First-principles data

Na5MnS4 (space group Pmmn, #59) by r2SCAN meta-GGA -> elastic stiffness constant C11 47.9 GPa, elastic stiffness constant C12 18.5 GPa, elastic stiffness constant C13 24.3 GPa, elastic stiffness constant C22 57.0 GPa, elastic stiffness constant C23 20.3 GPa, elastic stiffness constant C33 40.4 GPa
YScO3(100) with a MgB2(10-11) overlayer by r²SCAN+rVV10 (remark: this method failed a lab check: work of separation) -> work of separation W_sep 1.62 J/m2
CdSnMg2O4 (space group Pmm2, #25) by LMBJ -> electron effective mass m* 0.53 mₑ
CsSCN (space group Pnma), Cl on S's site, in equilibrium with the phases into which the crystal would decompose by r²SCAN+rVV10 with HSE06 band edges -> formation energy at the VBM for charge state +1 1.59 eV, formation energy at the VBM for charge state 0 3.46 eV, formation energy at the VBM for charge state -1 4.82 eV